r2SCAN+rVV10 gives GeBPO5 (P21/c) a unit cell volume (Z = 4) of 368.0 Å³ and a volume per atom of 11.50 Å³.
DFT (r2SCAN) predicts that TaRu3 (#221) has a unit cell volume (4 atoms) of 58.04 Å³.
SevenNet-l3i5+D3(BJ) (machine-learned potential) gives In2AlP3 (P3m1) a unit cell volume of 141.7 Å³ and a number of atoms in the cell of 6.
r2SCAN+rVV10 predicts that TlGaCl5 (#2) has a unit cell volume of 410.8 Å³, a number of formula units Z of 2 and a volume per atom of 29.34 Å³.
DFT (LDA) gives BaAuGa (#194) a unit cell volume (Z = 2) of 157.0 Å³ and a volume per atom of 26.17 Å³.
r2SCAN+U predicts that LiTl2MoF6 (#225) has a unit cell volume of 584.4 Å³ and a number of atoms in the cell of 40.
DFT (r2SCAN) predicts that CrWO4 (#65) has a unit cell volume (Z = 2) of 125.8 Å³.
DFT (r2SCAN) gives Cu6Si2O7 (#13) a unit cell volume (30 atoms) of 343.4 Å³.
r2SCAN+rVV10 gives alpha-elemental tin a unit cell volume of 278.8 Å³, a number of atoms in the cell of 8 and a volume per atom of 34.85 Å³.
DFT-PBEsol predicts that Hg4S3Se (I4/mmm) has a unit cell volume of 334.7 Å³ and a number of formula units Z of 2.
DFT (r2SCAN) gives Ni3Cu13 (Amm2) a unit cell volume (32 atoms) of 358.4 Å³.
LAK gives La2BiAlO6 (#123) a unit cell volume of 145.3 Å³ and a number of atoms in the cell of 10.
r2SCAN+rVV10 predicts that Hg2TeO3 (Pma2) has a unit cell volume (12 atoms) of 233.2 Å³.
r2SCAN+rVV10 predicts that alpha-plumbous oxide (#129) has a unit cell volume of 79.47 Å³ and a number of formula units Z of 2.
hybrid DFT (HSE06) gives In5Ga3P4As4 (Cm) a unit cell volume of 795.0 Å³ and a number of formula units Z of 2.
rev-vdW-DF2 predicts that Ge2GaSbTe5 (Cm) has a unit cell volume of 540.0 Å³ and a number of formula units Z of 2.
DFT-PBEsol predicts that Ta2Nb2VN5 (#187) has a unit cell volume (10 atoms) of 102.4 Å³.
DFT-PBEsol gives B1 lithium chloride a unit cell volume (Z = 4) of 129.8 Å³ and a volume per atom of 16.22 Å³.
DFT-PBE predicts that 2H-aluminum monophosphide has a unit cell volume of 83.44 Å³ and a number of atoms in the cell of 4.
r2SCAN+rVV10 predicts that Zr3Bi2 (#62) has a unit cell volume of 496.2 Å³ and a number of atoms in the cell of 20.
DFT (r2SCAN) gives BeSe (P63/mmc) a unit cell volume of 59.36 Å³ and a number of formula units Z of 2.
optPBE-vdW gives TaNbPt10 (C2/m) a unit cell volume of 386.2 Å³, a number of formula units Z of 2 and a volume per atom of 16.09 Å³.
PBE+U predicts that CuNiAlF6 (#150) has a unit cell volume of 310.8 Å³, a number of formula units Z of 3 and a volume per atom of 11.51 Å³.
PET-MAD-S 1.6 (machine-learned potential) predicts that CdScRhPt (F-43m) has a unit cell volume of 267.5 Å³ and a number of atoms in the cell of 16.